Computed values

YCo2SiAs [I4mm], on the lattice of YCo2SiP by HSE06 → average DOS within approximately ±0.2 eV of the Fermi level 0.285 states/eV per atom, spin polarization ratio near the Fermi energy 0.59 %, largest local magnetic moment (spin contribution) 0.950 μ_B
MgAu5P [P4/mmm] by OFR2 → V/N 17.5 Å³ per atom